Task: estimate the r²SCAN result for monoclinic Na2PaTi2S6 (#12).
Answer: absolute value of eQV_zz/h at the titanium nucleus 5.20 MHz and highest nuclear quadrupole resonance frequency of titanium 1.11 MHz

Task: estimate the BEEF-vdW result for Y2Zn17 (R-3m).
Answer: calculated band gap 0.00 eV